Computed values

We ran DFT (PBEsol) on SrAg9Zn2 in I41/amd and found that its unit-cell volume is 881.3 Å³ and its number of formula units Z is 4.